First-principles data

DFT (r2SCAN) predicts that TiTa(PO4)3 (space group R3c) has an avg. on-site spring constant k of Ti of 395 N/m, an avg. on-site spring constant k of Ta of 599 N/m, an avg. on-site spring constant k of P of 996 N/m and an avg. on-site spring constant k of O of 365 N/m.
r2SCAN+U gives Ca1 Mg6 O8 V1 (space group P4/mmm) an avg. on-site spring constant k of Ca of 296 N/m, an avg. on-site spring constant k of Mg of 161 N/m, an avg. on-site spring constant k of V of 241 N/m and an avg. on-site spring constant k of O of 183 N/m.
DFT (r2SCAN) gives ZrGeO4 (space group I41/amd) an avg. on-site spring constant k of Zr of 336 N/m, an avg. on-site spring constant k of Ge of 604 N/m and an avg. on-site spring constant k of O of 270 N/m.
r2SCAN+rVV10 gives Hf1 S8 Zr3 (space group R-3m) an avg. on-site spring constant k of Hf of 183 N/m, an avg. on-site spring constant k of Zr of 175 N/m and an avg. on-site spring constant k of S of 130 N/m.
DFT (r2SCAN) predicts that Co2 Ge1 Mn1 (space group Fm-3m) has an avg. on-site spring constant k of Co of 178 N/m, an avg. on-site spring constant k of Mn of 198 N/m and an avg. on-site spring constant k of Ge of 171 N/m.
r2SCAN+rVV10 predicts that K2Te2 (space group P-62m) has an avg. on-site spring constant k of K of 28 N/m and an avg. on-site spring constant k of Te of 60 N/m.
DFT (r2SCAN) predicts that CaO2 (space group C2/c) has an avg. on-site spring constant k of Ca of 146 N/m and an avg. on-site spring constant k of O of 196 N/m.
DFT (r2SCAN) gives NbPt (space group Pmma) an avg. on-site spring constant k of Nb of 173 N/m and an avg. on-site spring constant k of Pt of 183 N/m.